Computed values

Q: What does PBEsol+D3 give for trigonal Be3 Hg2 S6 Zn1 (space group P3m1) (biaxial ε_∥ = -2.4%, (0001) plane)?
A: The theoretical bandgap energy is 0.00 eV.

Task: estimate the HSE06 result for orthorhombic C5 Ge1 Si4 Sn2 (space group Pmm2).
Answer: theoretical bandgap energy 0.00 eV

Q: What does PBEsol give for La4Zn4AlIn3 (space group Pm)?
A: The theoretical bandgap energy is 0.00 eV.

Q: What does HSE06 give for NiMoO(PO4)2 (space group Pnma)?
A: The theoretical bandgap energy is 2.29 eV.

Task: estimate the B1WC result for trigonal Na2 S1 Se3 Ta2 (space group P3m1) (biaxial ε_∥ = -2%, (0001) plane) (remark: doubtful: the k-points may have missed a band edge, or a crossing of bands).
Answer: theoretical bandgap energy 1.17 eV

Q: What does r2SCAN+rVV10 give for monoclinic C22H28F2O9 (space group C2)?
A: The theoretical bandgap energy is 4.09 eV.

Q: What does HSE06 give for the monoclinic Cu1 In3(1 1 0) surface (space group P21/m) (d_slab = 10.6 Å)?
A: The theoretical bandgap energy is 0.00 eV.

Task: estimate the HSE06 result for tetragonal Fe1 Rh2 Si1 (space group P4/mmm).
Answer: theoretical bandgap energy 0.00 eV

Q: What does r²SCAN give for MgHf5N6 (space group C2/m)?
A: The theoretical bandgap energy is 0.00 eV.

Task: estimate the HSE06 result for tetragonal Ca1 Cl2 Cs1 I1 (space group P4/mmm).
Answer: theoretical bandgap energy 5.86 eV

Task: estimate the HSE06 result for Rb2ZnSe2 (space group Ibam).
Answer: theoretical bandgap energy 3.03 eV

Q: What does HSE06 give for triclinic C14H14CdCl2N2O (space group P-1)?
A: The theoretical bandgap energy is 2.73 eV.

Task: estimate the r²SCAN result for orthorhombic Bi2 S4 Sb1 (space group Imma) (uniaxial strain ∥ [100]: +2%).
Answer: theoretical bandgap energy 0.00 eV

Q: What does r²SCAN give for orthorhombic As1 Ni8 Si2 (space group Immm)?
A: The theoretical bandgap energy is 0.00 eV.

Task: estimate the HISS+SOC result for the hexagonal Al3 Ca3 Ir1 Si2(10-10) surface (space group P-62m) (d_slab = 5.9 Å).
Answer: theoretical bandgap energy 0.00 eV

Task: estimate the r²SCAN result for tetragonal Hf1 Pt2 Zr3 (space group P4mm).
Answer: theoretical bandgap energy 0.00 eV

Q: What does HSE06 give for MgZnO2 (space group P4/mmm) (at 15 GPa)?
A: The theoretical bandgap energy is 3.80 eV.
As measured, Mg0.5Zn0.5O (alloy) has a band gap of 4.5 eV (film, metastable solid solution).

Task: estimate the HSE06 result for Gd4GeO8 (space group Pnma).
Answer: theoretical bandgap energy 4.94 eV

Q: What does HSE06 give for Cu2InAlSe4 (space group I-4)?
A: The theoretical bandgap energy is 1.47 eV.

Task: estimate the HISS result for cubic Gd3 O1 Sc1 (space group Pm-3m) (under 1.5 GPa) (remark: not the ground state).
Answer: theoretical bandgap energy 0.00 eV

Task: estimate the HSE06 result for CaNb4O11 (space group P6322).
Answer: theoretical bandgap energy 4.24 eV

Q: What does r²SCAN give for tetragonal Sn6 Sr1 Y1 (space group P4/mmm)?
A: The theoretical bandgap energy is 0.00 eV.

Task: estimate the HSE06+D3 result for LuScTe2BrCl (space group Pmm2).
Answer: theoretical bandgap energy 1.35 eV

Task: estimate the HSE06 result for tetragonal Ca1 Co2 N2 Sr1 (space group P-4m2).
Answer: theoretical bandgap energy 0.67 eV

Q: What does HSE06 give for Na3PuBr6 (space group R3)?
A: The theoretical bandgap energy is 3.48 eV.

Q: What does HSE06 give for stannite-type Cu2HgSiTe4?
A: The theoretical bandgap energy is 0.87 eV.

Q: What does r2SCAN0 give for phenakite-type Li2BeF4?
A: The theoretical bandgap energy is 11.34 eV.

Q: What does r2SCAN+U give for orthorhombic Am1 Cu2 La3 O10 Ra2 (space group Amm2)?
A: The theoretical bandgap energy is 0.57 eV.

Q: What does r²SCAN give for rhombohedral Ba3 Mn2 O8 (space group R-3m)?
A: The theoretical bandgap energy is 1.85 eV.

Q: What does HSE06 give for rhombohedral Al1 B2 Lu1 O6 (space group R-3) (biaxial ε_∥ = +1.6%, (0001) plane)?
A: The theoretical bandgap energy is 7.63 eV.

Q: What does PBEsol give for triclinic As3 Ca2 N8 P1 (space group P1)?
A: The theoretical bandgap energy is 2.47 eV.

Q: What does v2-sregTM give for tetragonal Al1 Ga2 In1 Sb4 (space group P-42m) (biaxial ε_∥ = +1%, (001) plane)?
A: The theoretical bandgap energy is 0.28 eV.